Am2BaO6Sr (space group No. 11)
functional: r²SCAN
distance between the nearest americium and oxygen atoms: 2.16 Å
distance between the nearest strontium and oxygen atoms: 2.54 Å
distance between the nearest barium and oxygen atoms: 2.67 Å

orthorhombic MgGeN2 (space group Pna21), interstitial H
functional: r²SCAN with HSE06 band edges
(+1/−1) thermodynamic transition level above the valence band edge: 3.25 eV
(+1/−1) thermodynamic transition level below the conduction band edge: 0.89 eV

F4NaSb (space group No. 14)
functional: r²SCAN and r²SCAN+rVV10
optical dielectric constant: 2.46
ionic contribution to the dielectric constant: 4.28
refraction index: 1.57
optical birefringence: 0.087
below-bandgap Fresnel reflectance: 0.049
αel: 6.88 Å³ per formula unit

Ag6Al6La (space group No. 12)
functional: HSE12s
density of states N(E) averaged over approximately EF ± 0.4 eV: 0.266 states/eV per atom